Cd2BiCl (#160)
functional: PET-OMAD-S (machine-learned potential)
cell volume V (hexagonal axes, Z = 3): 407.8 Å³
volume per atom: 33.98 Å³

B2O2S (P21)
functional: r2SCAN+rVV10
cell volume V (Z = 8): 581.2 Å³

K2TlVSe4 (#121)
functional: r2SCAN+rVV10
cell volume V: 471.8 Å³
number of atoms in the cell: 16

GaAl4As5 (#82)
functional: AM05
cell volume V (20 atoms): 459.4 Å³
volume per atom: 22.97 Å³

A15 V3Ga (Pm-3n)
functional: r2SCAN
cell volume V: 107.4 Å³
number of atoms in the cell: 8

LuAu2ScS4 (Pmc21)
functional: r2SCANh
cell volume V (16 atoms): 347.8 Å³

Au3Se5 (#1)
functional: r2SCAN+rVV10
cell volume V: 403.4 Å³
number of atoms in the cell: 16

HfZr4O10 (R-3m)
functional: MACE-MPA-0 (machine-learned potential)
cell volume V (hexagonal axes, 45 atoms): 509.7 Å³
volume per atom: 11.33 Å³

ScIn3N4 (#221)
functional: PBEsol
cell volume V: 98.20 Å³
number of atoms in the cell: 8
volume per atom: 12.27 Å³

Ba3RuMnO7 (#107)
functional: PBE+U
cell volume V: 352.1 Å³
number of atoms in the cell: 24

NbVW6 (#123)
functional: r2SCAN
cell volume V: 126.2 Å³
number of atoms in the cell: 8

Ir2ZnB2 (#139)
functional: r2SCAN
cell volume V (10 atoms): 111.0 Å³
volume per atom: 11.10 Å³

P2BrCl7 (#8)
functional: r2SCAN+D4
cell volume V: 609.2 Å³
number of formula units Z: 2

RbLaZr2S6 (#123)
functional: PBE
cell volume V: 249.7 Å³
number of formula units Z: 1
volume per atom: 24.97 Å³

cubic As2O3
functional: rev-vdW-DF2
remark: doubtful: two programs disagree under rev-vdW-DF2
cell volume V: 1306 Å³
number of atoms in the cell: 80

SnTi3C2Se2 (#156)
functional: PBEsol
cell volume V (8 atoms): 118.5 Å³
volume per atom: 14.82 Å³

Ga2NP (#156)
functional: PBE
cell volume V: 64.56 Å³
number of formula units Z: 1
volume per atom: 16.14 Å³

Rb2TiCl4Br2 (I4/mmm)
functional: PBEsol
cell volume V: 514.1 Å³
number of atoms in the cell: 18

SnSi2CGe2 (#156)
functional: revPBE
cell volume V (6 atoms): 122.6 Å³

K2Ba3S6 (#25)
functional: r2SCAN+rVV10
cell volume V (Z = 1): 335.3 Å³

Pd3AgCu2Au2 (R3m)
functional: PBEsol
cell volume V (hexagonal axes, 24 atoms): 353.1 Å³

Sr2Pb2Al2O7 (#164)
functional: HSE06
cell volume V (Z = 1): 205.1 Å³
volume per atom: 15.78 Å³

Ta6Nb6PdPt3 (#146)
functional: MACE-MPA-0 (machine-learned potential)
cell volume V (hexagonal axes, Z = 3): 830.5 Å³

cementite-type Co3C
functional: r2SCAN
cell volume V: 144.3 Å³
number of formula units Z: 4
volume per atom: 9.020 Å³

Be2SnGePAs3 (#1)
functional: HSE06
cell volume V: 161.9 Å³
number of formula units Z: 1

VPt4 (I4/m)
functional: PET-OMat-S (machine-learned potential)
cell volume V (Z = 2): 150.5 Å³

Sr2YTaO6 (#87)
functional: MACE-MPA-0 (machine-learned potential)
cell volume V: 292.1 Å³
number of atoms in the cell: 20

ZrW2CrMo2N6 (#149)
functional: MS-PBEl
cell volume V (12 atoms): 121.5 Å³
volume per atom: 10.13 Å³

Ca2Rh3Si (#166)
functional: r2SCAN
cell volume V (hexagonal axes, 18 atoms): 307.4 Å³

Pb2BiNbO6 (P4/mmm)
functional: MACE-MPA-0 (machine-learned potential)
cell volume V: 156.7 Å³
number of atoms in the cell: 10
volume per atom: 15.67 Å³

MoRu (R-3m)
functional: LDA
cell volume V (hexagonal axes): 84.23 Å³
number of atoms in the cell: 6
volume per atom: 14.04 Å³

SrAl2O4 (#5)
functional: r2SCAN+rVV10
cell volume V: 381.4 Å³
number of atoms in the cell: 28